According to r²SCAN+D3(BJ), BiSb3S8 (#8) has a volume of 24 Å³/atom.

According to r²SCAN+rVV10, C10H11CoNO8 (#4) has a volume of 9 Å³/atom.